First-principles data

Within r²SCAN, MoO<sub>3</sub>-II (+4.5% shear strain between [100] and [010]) (remark: doubtful) is found to have a CBM effective mass of 1.08 m₀.
Mg4Ir2GeSi (space group P-6m2) was studied in r²SCAN, where its N(E<sub>F</sub>) including spin-orbit coupling equals 0.24 per eV per atom.
I-42d CaGeN2(110) on R-3m GeSb2Te4(0001) was studied in r2SCAN+rVV10, where its separation work equals 0.38 J m⁻², its closest atomic contact across the interface equals 3.19 Å and its interfacial dipole energy equals -0.26 eV.
BaCoPtO<sub>4</sub> (barium cobalt platinum oxide) (space group P-1, no. 2) was studied in r2SCAN+U, where its cell volume per atom equals 14 Å^3/atom.
Within r2SCAN with HSE06 band edges, a H interstitial in Cu<sub>3</sub>PSe<sub>3</sub>S (space group Cm, no. 8) is found to have an E<sub>ZPL</sub> (hole capture, initial charge 0) of 0.90 eV, a reorganization energy for hole capture by the q = 0 defect of 0.27 eV, a mean phonon energy E<sub>ph</sub> for capture of a hole by the 0 charge state of 24 meV, a lower-bound Huang-Rhys factor for capture of a hole by the defect with charge 0 of 11.1, a crossing-point barrier for nonradiative multiphonon hole capture by the center in charge state 0 of 0.36 eV and an emission maximum assuming radiative hole capture by a center of charge 0 of 0.63 eV.
Within r2SCAN+U, Ag2AuNpCl8 (space group P-1) is found to have a normalized first moment of the occupied Np 5f projected density of states about the VBM of -1.92 eV, a Cl 3p electron count per atom (filled states) of 5.4 and a normalized first moment of the occupied Cl 3p projected density of states about the VBM of -2.99 eV.
CoBiS (space group Pmn21) was studied in HSE (remark: doubtful), where its calculated VBM–CBM gap equals 0.3 eV.
Within r²SCAN, BaCu<sub>3</sub>Si<sub>2</sub> (barium copper silicide) (space group C2/m, no. 12) is found to have a hyperbolic spectral bandwidth Δ(ħω) of 0.00 eV and an average interband contribution to Im(ε) in the 800–2500 nm range of 26.
La<sub>2</sub>Cu<sub>3</sub>AgGa<sub>4</sub> intermetallic (space group P-4m2, no. 115) was studied in r²SCAN, where its cell volume per atom equals 19 Å^3/atom.
Within r²SCAN, NbFeRuPt (space group Pmmm) is found to have an unscreened Drude ħω_p of 4.91 eV, a smallest principal Drude plasma energy ħω_p of 4.84 eV, a lowest plasmon energy of 12.89 eV, an α<sub>s</sub> (opaque sample) of 38 %, a T<sub>lum</sub> (film thickness 10 nm) of 9 % and a hyperbolic spectral bandwidth Δ(ħω) of 0.00 eV.
Within r²SCAN, the (100) surface of A15 Mo3Ga (space group Pm-3n) (ending in half a plane of Mo over Mo2Ga) is found to have a work function φ of 4.3 eV.
Within HSE, a H interstitial in Al<sub>4</sub>CO<sub>4</sub> (space group Cmc2<sub>1</sub>, no. 36) is found to have a (1+/1−) defect level above the top of the valence band of 3.60 eV and a (1+/1−) defect level below the bottom of the conduction band of 1.59 eV.
Within r2SCAN shifted to the HSE06 gap, ε-In<sub>2</sub>S<sub>3</sub> is found to have a zero-frequency electronic refractive index of 2.74, an ion-clamped dielectric constant of 7.50, a refractive index at a wavelength of 589 nm of 3.04, a static electronic birefringence of 0.027, a birefringence (λ = 589 nm) of 0.051 and a direct absorption edge (α = 1 μm⁻¹) of 1.87 eV. Experimentally, In2S3 (β, I41/amd) has an electronic permittivity of 6.5 (300 K, n-type). Experimentally, In2S3 (γ, P-3m1) has a refractive index of 3.06 (300 K, As-doped).
Cs<sub>2</sub>CaBr<sub>4</sub> (cesium calcium bromide) (space group I4/mmm, no. 139) was studied in r2SCAN + spin-orbit coupling, where its SOC-induced valence-band spin splitting equals 0.00 meV, its valence-band linear Rashba/Dresselhaus spin-splitting coefficient equals 0.00 eV Å, its CB spin splitting equals 0.00 meV and its coefficient α of the linear-in-k spin splitting in the conduction band equals 0.00 eV Å.
C replacing O in W<sub>2</sub>O<sub>3</sub>(PO<sub>4</sub>)<sub>2</sub> (space group Pnma, no. 62) (site 4c at 0.33 0.25 0.52, in the growth that favours it most) was studied in r2SCAN with HSE06 band edges (remark: further charges may be stable), where its defect formation energy ΔH<sub>D</sub>,q (q = +2, E<sub>F</sub> = E<sub>V</sub>) equals -0.36 eV, its defect formation energy ΔH<sub>D</sub>,q (q = +1, E<sub>F</sub> = E<sub>V</sub>) equals 2.18 eV, its defect formation energy ΔH<sub>D</sub>,q (q = 0, E<sub>F</sub> = E<sub>V</sub>) equals 5.26 eV and its defect formation energy ΔH<sub>D</sub>,q (q = -1, E<sub>F</sub> = E<sub>V</sub>) equals 9.34 eV.
Within r²SCAN, Zn4AsNBr2 (space group I-4) is found to have a hull distance of 29 meV/atom, an E<sub>coh</sub> of 2.52 eV/atom and a volumetric mass density of 4.99 g/cc.
Within r²SCAN, PtGa<sub>2</sub>Al intermetallic (space group Cmcm, no. 63) is found to have an average interband contribution to Im(ε) in the 800–2500 nm range of 27.
Within r²SCAN, La<sub>2</sub>Ir<sub>3</sub>PtAl<sub>4</sub> intermetallic (space group P-4m2, no. 115) is found to have a nearest-neighbour Ir–Al distance of 2.49 Å, a nearest-neighbour Pt–Al distance of 2.49 Å and a nearest-neighbour La–Ir distance of 3.24 Å.
The (001) surface of CaRh5As3 (space group Cmcm) was studied in r²SCAN, where its work function φ equals 3.5 eV.
Within r2SCAN+U, FeScIrO<sub>6</sub> (iron scandium iridium oxide) (space group P-31c, no. 163) is found to have a vib. free energy (50 K) of 69 meV/atom, a vib. free energy (100 K) of 68 meV/atom, a vib. free energy (200 K) of 60 meV/atom, a vib. free energy (298 K) of 46 meV/atom, a vib. free energy (600 K) of -34 meV/atom and a vib. free energy (1000 K) of -196 meV/atom.
Within r2SCAN+rVV10, C4H6N2O4S (space group P-1) is found to have an average Bader charge of C of 0.57 e, an average Bader charge of H of 0.32 e, an average Bader charge of O of -1.39 e, an average Bader charge of N of -1.32 e and an average Bader charge of S of 4.01 e.
Li<sub>2</sub>CaIn intermetallic (space group Fm-3m, no. 225) was studied in r²SCAN, where its Ca 3d PDOS at E<sub>F</sub> (states/eV/Ca atom) equals 0.87, its In 5s PDOS at E<sub>F</sub> (states/eV/In atom) equals 0.014 and its In 5p PDOS at E<sub>F</sub> (states/eV/In atom) equals 1.51.
Within DD-RSH-CAM, N on O's site in Ca5(BO3)3F (space group Cm) (site 4b at 0.43 0.23 0.24) is found to have a (2+/1+) defect level above the top of the valence band of 0.72 eV, a (2+/1+) defect level below the bottom of the conduction band of 7.64 eV, a (1+/0) defect level above the top of the valence band of 2.34 eV, a (1+/0) defect level below the bottom of the conduction band of 6.02 eV, a (0/1−) defect level above the top of the valence band of 4.63 eV and a (0/1−) defect level below the bottom of the conduction band of 3.73 eV.
PuNb2O8 (space group C2/m) was studied in r2SCAN+U, where its hull distance equals 47 meV/atom and its volumetric mass density equals 6.70 g/cc.